First-principles data

With PBE+D3(BJ), we obtain for GeO2 (Fm-3m) a volume of the unit cell (12 atoms) of 110.2 Å³.